DFT results

* Ni1 V3 [Pm-3n]: PBEsol+DMFT electronic heat capacity coefficient γ 18.272 mJ/(mol K²)
* Al3 Co3 Ta1 W1 [Pmm2]: PBEsol+DMFT electronic heat capacity coefficient γ 23.112 mJ/(mol K²)